Simulation summary

Task: estimate the r2SCAN meta-GGA result for Zn2GeS4 [I-42m].
Answer: electron mass (in the ab plane) 0.39 m_e and electron mass (along c) 0.53 m_e

Q: What does r2SCAN+rVV10 give for AlSb5Sn4 [R3m]?
A: The electron mass (in the ab plane) is 0.39 m_e and the electron mass (along c) is 1.6 m_e.